{"compound": "glassy Ta15.7Ti15.1O69.3", "method": "r2SCAN+rVV10", "remark": "a learned potential made the glass; this method failed its lab check; its conductivities tend to be low", "Allen-Feldman thermal conductivity at 300 K [W/(m K)]": 0.806, "thermal diffusivity at 300 K [mm²/s]": 0.337}